## PtGeSb2TeSe4 [Cm]
PBE results
unit cell volume: 477.0 Å³
number of atoms in the cell: 18
volume per atom: 26.50 Å³

## YbCu3Fe4O12 [Im-3]
r²SCAN+U results
unit cell volume: 398.4 Å³
number of atoms in the cell: 40

## zinc monoxide [P3m1]
r2SCAN results
unit cell volume: 236.0 Å³
number of formula units Z: 10
volume per atom: 11.80 Å³

## RbLiSe [P4/nmm]
rSCAN results
unit cell volume: 159.7 Å³
number of atoms in the cell: 6